Computed values

PBEsol run on BaCaO4 [#12] finished: volume of the unit cell (12 atoms) = 174.6 Å³
r²SCAN+U+rVV10 run on BaCrSn2F8 [P-1] finished: volume of the unit cell (Z = 1) = 183.5 Å³, volume per atom = 15.29 Å³
PBE run on InAlN2 [#166] finished: volume of the unit cell (hexagonal axes) = 128.6 Å³, number of formula units Z = 3, volume per atom = 10.72 Å³
LDA run on Si4C3Ge [#121] finished: volume of the unit cell (16 atoms) = 197.0 Å³
PBE+U run on Sr2MnOF6 [Cc] finished: volume of the unit cell (Z = 4) = 545.6 Å³
r²SCAN+rVV10 run on Pa2Ir6B [#225] finished: volume of the unit cell = 563.4 Å³, number of atoms in the cell = 36, volume per atom = 15.65 Å³
MACE-MPA-0 (machine-learned potential) run on Co3Pd [#12] finished: volume of the unit cell (Z = 2) = 97.98 Å³
PBEsol run on PdMnSbBi [#156] finished: volume of the unit cell (Z = 1) = 83.83 Å³
HSE06 run on AuAg [#187] finished: volume of the unit cell (Z = 1) = 43.97 Å³
r²SCAN+U+rVV10 run on NaCuZn2F7 [C2/c] finished: volume of the unit cell = 518.8 Å³, number of atoms in the cell = 44, volume per atom = 11.79 Å³
PBEsol run on La6ZnInC2 [#123] finished: volume of the unit cell (10 atoms) = 271.5 Å³
PBEsol run on Te2TiO6 [#14] finished: volume of the unit cell (Z = 2) = 289.9 Å³
PBEsol run on CaBa4Se3S2 [#8] finished: volume of the unit cell = 638.0 Å³, number of formula units Z = 2
r2SCAN run on TiWRhGa [Imm2] finished: volume of the unit cell = 118.2 Å³, number of atoms in the cell = 8
r²SCAN+rVV10 run on LiPo4Te3 [#152] finished: volume of the unit cell (Z = 3) = 803.0 Å³
PBEsol run on La4B2O5 [C2/m] finished: volume of the unit cell (Z = 2) = 310.2 Å³, volume per atom = 14.10 Å³
r2SCAN run on Zr3TiC2Pb2 [#156] finished: volume of the unit cell = 143.3 Å³, number of formula units Z = 1
r2SCAN run on Hf3B [P63/mcm] finished: volume of the unit cell (8 atoms) = 150.2 Å³
HSE06 run on orthorhombic perovskite YGaO3 finished: volume of the unit cell = 218.8 Å³, number of atoms in the cell = 20, volume per atom = 10.94 Å³
PBE run on marcasite iron ditelluride finished: volume of the unit cell (6 atoms) = 132.0 Å³
r²SCAN+D3(BJ) run on rubidium superoxide [#15] finished: volume of the unit cell (12 atoms) = 221.9 Å³, volume per atom = 18.49 Å³
r²SCAN+rVV10 run on BaTeCl6 [C2/m] finished: volume of the unit cell = 451.8 Å³, number of formula units Z = 2
r2SCAN run on Sr2B2S5 [#1] finished: volume of the unit cell = 230.5 Å³, number of atoms in the cell = 9
HSE06 run on CsSe3 [P-1] finished: volume of the unit cell (Z = 4) = 608.6 Å³